Calculated properties

[HSE] Li₂W₂O₇ (lithium ditungstate) (P1̄, No. 2), chlorine-on-oxygen substitution, site 2i at 0.08 0.71 0.87: (+/0) thermodynamic transition level above the valence band edge = 3.46 eV, (+/0) thermodynamic transition level below the conduction band edge = 1.65 eV